{"formula": "BiGaO3", "sg": "R3c, no. 161", "xc": "r²SCAN", "volume of the unit cell (hexagonal axes) [Å³]": 363.9, "number of formula units Z": 6}
{"formula": "CsNaO4Os", "sg": "I-4, no. 82", "xc": "PBEsol", "unit cell volume (Z = 2) [Å³]": 322.2}
{"formula": "LuS4Sc2", "sg": "C2/m, no. 12", "xc": "HSE06", "volume of the conventional unit cell [Å³]": 293.2, "number of formula units Z": 2, "volume per atom [Å³]": 20.95}
{"formula": "Fe3ScTi2", "sg": "P4/mmm, no. 123", "xc": "r²SCAN+rVV10", "cell volume (Z = 1) [Å³]": 79.33}